Computed values

Crystal & Space group & Case & Theory & Remark & Highest-frequency Γ mode without LO–TO splitting [cm-1] \\
\hline
Zr$_{4}$MoAl$_{3}$ & #139 & - & DFT-PBEsol & doubtful: it relaxed to a cell whose proportions differ from the given one's by over 8%; without LO-TO splitting & 334 \\
C$_{6}$H$_{4}$BCl$_{3}$N$_{2}$Te & #12 & - & rVV10 & without LO-TO splitting & 3153 \\
InTeS & #63 & external pressure of 4.5 GPa & DFT-r2SCAN & without LO-TO splitting & 264 \\
Ti$_{5}$Mo & #65 & fixed V$_{5}$Mo cell & PET-OMat-S (machine-learned potential) & without LO-TO splitting & 315 \\